Computed values

trigonal Ca₆SbP₅ in P31m, #157 | PET-OMat-S (machine-learned potential) | unit cell volume (Z = 1) 309.1 Å³ | volume per atom 25.76 Å³
monoclinic Sr₃CdTa₂O₉ in C2, #5 | r²SCAN | cell volume V (30 atoms) 409.5 Å³
tetragonal manganese mononitride (MnN) in I4/mmm, #139 | vdW-DF-cx | volume of the conventional unit cell (4 atoms) 34.66 Å³ | volume per atom 8.666 Å³
tetragonal RhCu₂Be₂ in P4/mmm, #123 | r²SCAN | cell volume 104.2 Å³ | number of atoms in the cell 10 | volume per atom 10.42 Å³
tetragonal BaCaPb in P4/nmm, #129 | MACE-MPA-0+D3(BJ) (machine-learned potential) | unit cell volume (6 atoms) 230.0 Å³ | volume per atom 38.33 Å³
NaSrSCl in P4/mmm | optB86b-vdW | unit cell volume 101.4 Å³ | number of formula units Z 1 | volume per atom 25.36 Å³
orthorhombic HfZr₂NbO₈ in Pmm2, #25 | GGA-PBEsol | unit cell volume (12 atoms) 129.8 Å³
LaCu2 in P6/mmm | r²SCAN+SOC | conventional cell volume 61.80 Å³ | number of formula units Z 1
rhombohedral MgGeTe₂ in R-3m, #166 | r²SCAN+rVV10 | cell volume (hexagonal axes, Z = 3) 317.5 Å³
trigonal HgCd₂S₂Se in P3m1, #156 | PET-OMat-S (machine-learned potential) | unit cell volume 165.9 Å³ | number of formula units Z 1 | volume per atom 27.65 Å³
C11H12FAtN4O3 in P1 | rVV10 (remark: doubtful: the cell isn't fully relaxed) | unit cell volume 322.5 Å³ | number of formula units Z 1 | volume per atom 10.08 Å³
hexagonal trisilver arsenide (Ag₃As) in P6₃cm, #185 | PET-OMAD-S (machine-learned potential) | conventional cell volume 424.9 Å³ | number of formula units Z 6 | volume per atom 17.70 Å³